MnFe2 (Cmmm)
functional: MEAM (force field)
conventional cell volume (12 atoms): 142.7 Å³
volume per atom: 11.89 Å³

rock salt ScP (Fm$\bar{3}$m)
functional: HISS
volume of the conventional unit cell (8 atoms): 149.6 Å³
volume per atom: 18.70 Å³

ordered Ga$_{0.2}$Al$_{0.8}$Sb (I$\bar{4}$)
functional: r2SCAN
unit cell volume (20 atoms): 586.8 Å³

VHf$_3$NbC$_5$ (Imm2)
functional: r2SCAN
cell volume (20 atoms): 230.9 Å³
volume per atom: 11.55 Å³

IrAuS$_4$ (P2/m)
functional: PBEsol
unit cell volume: 109.4 Å³
number of atoms in the cell: 6
volume per atom: 18.23 Å³

AuCu3Sn4 (Pmma)
functional: PBEsol
volume of the conventional unit cell: 311.7 Å³
number of atoms in the cell: 16
volume per atom: 19.48 Å³

Ag$_3$NbS$_4$ (Pmn2$_1$)
functional: r2SCAN
unit cell volume (16 atoms): 374.6 Å³

Mg$_3$B$_4$O (R$\bar{3}$m)
functional: r2SCAN
unit cell volume (hexagonal axes, 24 atoms): 229.4 Å³

Th2Pd5In4 (R3m)
functional: r2SCAN
volume of the conventional unit cell (hexagonal axes): 716.1 Å³
number of atoms in the cell: 33

BCT-ZnO
functional: PW91
conventional cell volume: 102.9 Å³
number of atoms in the cell: 8

Hf3FeRh2 (P4/mmm)
functional: PET-OMat-S (machine-learned potential)
unit cell volume (6 atoms): 100.5 Å³
volume per atom: 16.75 Å³

V2MoCo9 (P-3m1)
functional: HISS
unit cell volume (12 atoms): 125.1 Å³
volume per atom: 10.42 Å³

Sc$_3$CoAl$_3$Sn$_2$ (P$\bar{6}$2m)
functional: r2SCAN+rVV10
unit cell volume (Z = 1): 169.1 Å³

Al$_2$B$_4$SbPAs$_4$ (Cm)
functional: PET-OMAD-S (machine-learned potential)
cell volume V: 399.1 Å³
number of atoms in the cell: 24

ScPdAg$_4$ (F$\bar{4}$3m)
functional: HSE06
cell volume: 440.8 Å³
number of atoms in the cell: 24

GaAl$_2$B$_3$N$_6$ (Cm)
functional: SevenNet-l3i5+D3(BJ) (machine-learned potential)
unit cell volume: 211.0 Å³
number of formula units Z: 2

MgCuInS$_3$ (Cm)
functional: MACE-MPA-0 (machine-learned potential)
cell volume (Z = 2): 268.8 Å³

Au$_2$AlFeO$_4$ (R$\bar{3}$m)
functional: HSE06
unit cell volume (hexagonal axes, Z = 3): 282.1 Å³
volume per atom: 11.76 Å³

K$_2$GaYO$_4$ (P2/m)
functional: r2SCAN+rVV10
unit cell volume: 111.5 Å³
number of atoms in the cell: 8

Pb$_4$CdSe$_5$ (R$\bar{3}$m)
functional: LDA
unit cell volume (hexagonal axes): 779.3 Å³
number of formula units Z: 3
volume per atom: 25.98 Å³

MgCdSe$_2$ (Cm)
functional: SOGGA
unit-cell volume: 646.2 Å³
number of formula units Z: 6
volume per atom: 26.93 Å³

Ir5NiSe8 (F-43m)
functional: r2SCAN
volume of the conventional unit cell (Z = 4): 1086 Å³
volume per atom: 19.40 Å³

Ba2ZnPN (P21/m)
functional: r2SCAN
unit cell volume (Z = 2): 251.1 Å³
volume per atom: 25.11 Å³

Cs$_2$NaAlBr$_6$ (Fm$\bar{3}$m)
functional: HSE06
unit cell volume (40 atoms): 1330 Å³

Ti3NbMoAl3 (P4mm)
functional: PBEsol
unit cell volume (Z = 1): 127.3 Å³

CsLaZnTe$_3$ (Cmcm)
functional: SevenNet-l3i5 (machine-learned potential)
cell volume (Z = 4): 970.6 Å³

Sc4HfAl2 (R-3m)
functional: PET-OMAD-S (machine-learned potential)
cell volume (hexagonal axes): 428.1 Å³
number of atoms in the cell: 21

VBr$_5$ (C2/m)
functional: r2SCAN+D4
unit-cell volume: 689.5 Å³
number of formula units Z: 4

Cs$_3$NiO$_2$(O$_2$) (P$\bar{1}$)
functional: r2SCAN+U
unit cell volume: 382.4 Å³
number of formula units Z: 2

CaCu$_2$SiS$_4$ (I$\bar{4}$2m)
functional: r2SCAN+D3(BJ)-ATM
cell volume: 308.0 Å³
number of atoms in the cell: 16
volume per atom: 19.25 Å³

Cu$_2$GaBSe$_4$ (I$\bar{4}$)
functional: r2SCAN
volume of the conventional unit cell (16 atoms): 308.6 Å³
volume per atom: 19.29 Å³

C4H16B5NO11 (P1)
functional: r2SCAN+rVV10
volume of the conventional unit cell: 669.0 Å³
number of formula units Z: 2